Simulation summary

With r²SCAN, we obtain for AuPt₃Y₄ in Pmm2 an absorption cross section per particle volume (C_abs/V) for a small sphere immersed in water, 400 to 700 nm of 20 μm²/μm³ and an absorption cross section per particle volume (C_abs/V) for a small sphere immersed in water, 700 to 1350 nm of 7.0 μm²/μm³.
Calculations on AgPt₄Eu in F-43m with r²SCAN yield an absorption cross section per particle volume (C_abs/V) for a small sphere immersed in water, 400 to 700 nm of 18 μm²/μm³ and an absorption cross section per particle volume (C_abs/V) for a small sphere immersed in water, 700 to 1350 nm of 4.4 μm²/μm³.
Calculations on Ti₃Zr₂S₂ in C2/m with r²SCAN yield an absorption cross section per particle volume (C_abs/V) for a small sphere immersed in water, 400 to 700 nm of 13 μm²/μm³ and an absorption cross section per particle volume (C_abs/V) for a small sphere immersed in water, 700 to 1350 nm of 4.7 μm²/μm³.
Calculations on SnCuPd₂ in Pmmn with r²SCAN yield an absorption cross section per particle volume (C_abs/V) for a small sphere immersed in water, 400 to 700 nm of 27 μm²/μm³ and an absorption cross section per particle volume (C_abs/V) for a small sphere immersed in water, 700 to 1350 nm of 5.6 μm²/μm³.
With r²SCAN, we obtain for CuIrRhGe in F-43m an absorption cross section per particle volume (C_abs/V) for a small sphere immersed in water, 400 to 700 nm of 17 μm²/μm³ and an absorption cross section per particle volume (C_abs/V) for a small sphere immersed in water, 700 to 1350 nm of 5.6 μm²/μm³.
Calculations on MgAgAs in F-43m with r²SCAN yield an absorption cross section per particle volume (C_abs/V) for a small sphere immersed in water, 400 to 700 nm of 8.8 μm²/μm³ and an absorption cross section per particle volume (C_abs/V) for a small sphere immersed in water, 700 to 1350 nm of 2.0 μm²/μm³.
With r²SCAN, we obtain for V in Fd-3m an absorption cross section per particle volume (C_abs/V) for a small sphere immersed in water, 400 to 700 nm of 10 μm²/μm³ and an absorption cross section per particle volume (C_abs/V) for a small sphere immersed in water, 700 to 1350 nm of 2.5 μm²/μm³.
With r²SCAN, we obtain for Ga₆FeLa₂ in Fm-3m an absorption cross section per particle volume (C_abs/V) for a small sphere immersed in water, 400 to 700 nm of 12 μm²/μm³ and an absorption cross section per particle volume (C_abs/V) for a small sphere immersed in water, 700 to 1350 nm of 4.7 μm²/μm³.
Calculations on LaNiPdGa in P-3m1 with r²SCAN yield an absorption cross section per particle volume (C_abs/V) for a small sphere immersed in water, 400 to 700 nm of 20 μm²/μm³ and an absorption cross section per particle volume (C_abs/V) for a small sphere immersed in water, 700 to 1350 nm of 7.0 μm²/μm³.
With r²SCAN, we obtain for Fe₃Cr in Pm-3n an absorption cross section per particle volume (C_abs/V) for a small sphere immersed in water, 400 to 700 nm of 11 μm²/μm³ and an absorption cross section per particle volume (C_abs/V) for a small sphere immersed in water, 700 to 1350 nm of 2.7 μm²/μm³.
With r²SCAN, we obtain for In₃Pd₂RhMg₃ in P-62m an absorption cross section per particle volume (C_abs/V) for a small sphere immersed in water, 400 to 700 nm of 22 μm²/μm³ and an absorption cross section per particle volume (C_abs/V) for a small sphere immersed in water, 700 to 1350 nm of 4.2 μm²/μm³.
Calculations on SnAg₂Ba₂ in C2/c with r²SCAN yield an absorption cross section per particle volume (C_abs/V) for a small sphere immersed in water, 400 to 700 nm of 23 μm²/μm³ and an absorption cross section per particle volume (C_abs/V) for a small sphere immersed in water, 700 to 1350 nm of 5.3 μm²/μm³.
Calculations on Ga₄Au₃CuY₂ in P-4m2 with r²SCAN yield an absorption cross section per particle volume (C_abs/V) for a small sphere immersed in water, 400 to 700 nm of 21 μm²/μm³ and an absorption cross section per particle volume (C_abs/V) for a small sphere immersed in water, 700 to 1350 nm of 5.7 μm²/μm³.
With r²SCAN, we obtain for Ta₃PbS₆ in P6₃/mcm an absorption cross section per particle volume (C_abs/V) for a small sphere immersed in water, 400 to 700 nm of 8.7 μm²/μm³ and an absorption cross section per particle volume (C_abs/V) for a small sphere immersed in water, 700 to 1350 nm of 1.3 μm²/μm³.
Calculations on CrRu6Al5 in Cmmm with r²SCAN yield an absorption cross section per particle volume (C_abs/V) for a small sphere immersed in water, 400 to 700 nm of 14 μm²/μm³ and an absorption cross section per particle volume (C_abs/V) for a small sphere immersed in water, 700 to 1350 nm of 4.6 μm²/μm³.
Calculations on BiHf₂As in R3m with r²SCAN yield an absorption cross section per particle volume (C_abs/V) for a small sphere immersed in water, 400 to 700 nm of 13 μm²/μm³ and an absorption cross section per particle volume (C_abs/V) for a small sphere immersed in water, 700 to 1350 nm of 4.7 μm²/μm³.
Calculations on La2Mg4RhAg in Amm2 with r²SCAN yield an absorption cross section per particle volume (C_abs/V) for a small sphere immersed in water, 400 to 700 nm of 21 μm²/μm³ and an absorption cross section per particle volume (C_abs/V) for a small sphere immersed in water, 700 to 1350 nm of 5.5 μm²/μm³.
With r²SCAN, we obtain for MgAgGa14 in P4/mmm an absorption cross section per particle volume (C_abs/V) for a small sphere immersed in water, 400 to 700 nm of 2.6 μm²/μm³ and an absorption cross section per particle volume (C_abs/V) for a small sphere immersed in water, 700 to 1350 nm of 0.68 μm²/μm³.
With r2SCAN+rVV10, we obtain for ordered Ta₀.₅Nb₀.₅Te₂ in P-6m2 an absorption cross section per particle volume (C_abs/V) for a small sphere immersed in water, 400 to 700 nm of 6.9 μm²/μm³ and an absorption cross section per particle volume (C_abs/V) for a small sphere immersed in water, 700 to 1350 nm of 3.2 μm²/μm³.
Calculations on Pd5CuAl6 in Cmmm with r²SCAN yield an absorption cross section per particle volume (C_abs/V) for a small sphere immersed in water, 400 to 700 nm of 28 μm²/μm³ and an absorption cross section per particle volume (C_abs/V) for a small sphere immersed in water, 700 to 1350 nm of 2.1 μm²/μm³.
With r²SCAN, we obtain for CuFeCaC in P4/nmm an absorption cross section per particle volume (C_abs/V) for a small sphere immersed in water, 400 to 700 nm of 21 μm²/μm³ and an absorption cross section per particle volume (C_abs/V) for a small sphere immersed in water, 700 to 1350 nm of 6.9 μm²/μm³.
With r²SCAN, we obtain for Zn₄IrY₅ in P4/mmm an absorption cross section per particle volume (C_abs/V) for a small sphere immersed in water, 400 to 700 nm of 18 μm²/μm³ and an absorption cross section per particle volume (C_abs/V) for a small sphere immersed in water, 700 to 1350 nm of 7.5 μm²/μm³.
With r²SCAN, we obtain for Ni₃Co in I4/mmm an absorption cross section per particle volume (C_abs/V) for a small sphere immersed in water, 400 to 700 nm of 12 μm²/μm³ and an absorption cross section per particle volume (C_abs/V) for a small sphere immersed in water, 700 to 1350 nm of 3.8 μm²/μm³.
With r2SCAN+rVV10, we obtain for TiS₅ in Cmcm an absorption cross section per particle volume (C_abs/V) for a small sphere immersed in water, 400 to 700 nm of 11 μm²/μm³ and an absorption cross section per particle volume (C_abs/V) for a small sphere immersed in water, 700 to 1350 nm of 2.8 μm²/μm³.
With r²SCAN, we obtain for Fe2CoB2 in P4/mbm an absorption cross section per particle volume (C_abs/V) for a small sphere immersed in water, 400 to 700 nm of 14 μm²/μm³ and an absorption cross section per particle volume (C_abs/V) for a small sphere immersed in water, 700 to 1350 nm of 5.5 μm²/μm³.
With r²SCAN, we obtain for IrFe₃Ta₂ in P6₃/mmc an absorption cross section per particle volume (C_abs/V) for a small sphere immersed in water, 400 to 700 nm of 12 μm²/μm³ and an absorption cross section per particle volume (C_abs/V) for a small sphere immersed in water, 700 to 1350 nm of 3.9 μm²/μm³.
Calculations on BiZrHf in Pnma with r²SCAN yield an absorption cross section per particle volume (C_abs/V) for a small sphere immersed in water, 400 to 700 nm of 13 μm²/μm³ and an absorption cross section per particle volume (C_abs/V) for a small sphere immersed in water, 700 to 1350 nm of 5.2 μm²/μm³.
Calculations on Sr2Pd5In4 in Fmmm with r²SCAN yield an absorption cross section per particle volume (C_abs/V) for a small sphere immersed in water, 400 to 700 nm of 26 μm²/μm³ and an absorption cross section per particle volume (C_abs/V) for a small sphere immersed in water, 700 to 1350 nm of 5.6 μm²/μm³.
Calculations on Ga₃V₂Ti₂ in Cmmm with r²SCAN yield an absorption cross section per particle volume (C_abs/V) for a small sphere immersed in water, 400 to 700 nm of 14 μm²/μm³ and an absorption cross section per particle volume (C_abs/V) for a small sphere immersed in water, 700 to 1350 nm of 5.0 μm²/μm³.
With r²SCAN, we obtain for Ni₂SrSi₃ in Cmcm an absorption cross section per particle volume (C_abs/V) for a small sphere immersed in water, 400 to 700 nm of 16 μm²/μm³ and an absorption cross section per particle volume (C_abs/V) for a small sphere immersed in water, 700 to 1350 nm of 4.2 μm²/μm³.
Calculations on Ti₈CaS₁₆ in P-3m1 with r2SCAN+rVV10 yield an absorption cross section per particle volume (C_abs/V) for a small sphere immersed in water, 400 to 700 nm of 16 μm²/μm³ and an absorption cross section per particle volume (C_abs/V) for a small sphere immersed in water, 700 to 1350 nm of 3.9 μm²/μm³.
Calculations on PtMoTa₆ in I4/mmm with r²SCAN yield an absorption cross section per particle volume (C_abs/V) for a small sphere immersed in water, 400 to 700 nm of 12 μm²/μm³ and an absorption cross section per particle volume (C_abs/V) for a small sphere immersed in water, 700 to 1350 nm of 3.8 μm²/μm³.